First-principles data

compound, symmetry, theory, ordinary-ray index of refraction at a wavelength of 589 nm, nc(589 nm)
LiCdScBr₆, No. 163, r2SCAN+rVV10 shifted to the HSE06 gap, 2.05, 2.03